Computed values

crystal  symmetry  functional  result
Cs$_3$SO$_4$F  P$\bar{4}$3m  GGA-PBEsol  unit cell volume 204.0 Å³; number of atoms in the cell 9; volume per atom 22.67 Å³
NiSiS  Pca2$_1$  GGA-PBEsol  unit cell volume (12 atoms) 162.9 Å³
Rb3GaP2O8  C2/m  MACE-MPA-0 (machine-learned potential)  unit cell volume 416.2 Å³; number of formula units Z 2; volume per atom 14.86 Å³
H8N2ClF  F-43m  MS2  unit cell volume (48 atoms) 377.1 Å³; volume per atom 7.856 Å³
YZn3Cu2  Cmmm  GGA-PBEsol  unit cell volume (12 atoms) 184.8 Å³
Bi$_7$Nd$_3$  Immm  r²SCAN+rVV10  unit cell volume 1271 Å³; number of atoms in the cell 40; volume per atom 31.78 Å³
Pd2ZrGa  Fm-3m  HSE06+D3  unit cell volume (16 atoms) 251.0 Å³
Mg3CdIn2Bi2  Fmmm  SevenNet-0 (machine-learned potential)  unit cell volume 835.6 Å³; number of formula units Z 4; volume per atom 26.11 Å³